r²SCAN+rVV10 run on NbBr2F2 (Immm, No. 71) finished: binding energy Eb between chains = 138 meV/Å